We ran r2SCAN meta-GGA on Nb2Ru5ZnB2 (space group P4/mbm) and found that its (ρλ)_max (worst transport axis) is 30.2 ×10⁻¹⁶ Ω m².

When Y2Co2In (space group Immm) is calculated with r2SCAN meta-GGA, the Im ε$_{inter}$ at ħω = 3 eV is 11 and the Im ε$_{inter}$ at ħω = 5 eV is 6.7.

We ran r2SCAN+rVV10 and r2SCAN on Ba$_{3}$AlS$_{4}$Br (space group Pnma, orthorhombic) and found that its electron Fröhlich parameter α$_{e}$ is 2.88, its polaron binding energy for electrons is 79 meV, its effective mass of the electron polaron is 1.3 m_0, its hole–LO-phonon Fröhlich coupling α$_{h}$ is 4.48, its polaron binding energy for holes is 125 meV and its hole-polaron mass m$_{pol}$ is 6.3 m_0.

When a C–Sc defect pair (C$_{\mathrm{O}}$–Sc$_{\mathrm{Zr}}$) in monoclinic zirconium(IV) oxide (space group P2$_{1}$/c, monoclinic) is calculated with PBE0 (remark: C_O(+6) may not be converged), the pair binding energy for C$_{\mathrm{O}}$[6+] + Sc$_{\mathrm{Zr}}$[-] → (C$_{\mathrm{O}}$-Sc$_{\mathrm{Zr}}$)[5+] (positive = bound) is 1.72 eV.

We ran r2SCAN meta-GGA on WPt (space group Pmma, orthorhombic) and found that its G-modulus is 159 GPa, its Young modulus is 410 GPa, its transverse contraction ratio is 0.29, its mass per unit volume is 20.6 g/cm^3, its K is 321 GPa and its Ranganathan–Ostoja-Starzewski anisotropy index is 0.23.

We ran HSE06 hybrid DFT on Ge2N3H (space group Cmc21) and found that its calculated minimum direct energy gap is 4.74 eV and its calculated electronic band gap E$_{g}$ with SOC included is 4.56 eV.

We ran HSE06 hybrid DFT on RhAgCu2 (space group Pmm2) and found that its average volume per atom is 13.8 Å³ per atom.

When AlB2-type TiB2 (space group P6/mmm) (+2.25% shear strain between [1-100] and [11-20]) is calculated with rVV10, the DOS near E$_{F}$ (about ±0.2 eV) is 0.137 states/eV per atom, the energy difference ΔE with respect to the unstrained lattice is 3.922 meV/atom and the shear stress is 6.498 GPa.

When LaAg2BiS4 (space group P2/m) is calculated with r2SCAN meta-GGA, the minimum silver–sulfur bond distance d$_{min}$ is 2.80 angstrom, the minimum bismuth–sulfur bond distance d$_{min}$ is 2.82 angstrom and the minimum lanthanum–sulfur bond distance d$_{min}$ is 2.87 angstrom.

When the (011) surface plane of ScFe$_{2}$Si$_{2}$ (space group Pbcm, orthorhombic) (Sc termination above Si) is calculated with r2SCAN meta-GGA, the work function Φ is 4.17 eV.

We ran r2SCAN meta-GGA on Fe$_{2}$Ru$_{4}$MgGa (space group P4/mmm, tetragonal) and found that its DOS near E$_{F}$ (about ±0.4 eV) is 0.772 states/eV per atom, its DOS spin polarization near E$_{F}$ is 47.46 % and its maximum local spin moment is 2.955 Bohr magnetons.

When the (110) surface of Mn5Sn7 (space group I4mm) is calculated with r2SCAN meta-GGA, the work function Φ is 4.48 eV.

When CdPdCl$_{4}$ (space group P2$_{1}$/c, monoclinic) is calculated with r2SCAN+rVV10, the energy above hull (E$_{hull}$) is 38 meV/atom, the cohesive energy is 2.87 eV atom⁻¹ and the mass per unit volume is 4.29 g/cm^3.

When HfNbNiP (space group P2$_{1}$/m, monoclinic) is calculated with r2SCAN meta-GGA, the C11 is 352 GPa, the C12 is 141 GPa, the C13 is 126 GPa, the C22 is 335 GPa, the C23 is 139 GPa and the C33 is 293 GPa.

We ran r2SCAN with HSE06's shift on amorphous Si93O7 at 2.329 g/cm³ (remark: a learned potential made the glass; this method failed a lab check: refractive index) and found that its refractive index at a wavelength of 633 nm is 4.201.

When V$_{9}$S$_{8}$ (space group P1, triclinic) is calculated with r2SCAN+U and HSE06, the low-frequency dielectric constant is 20.1.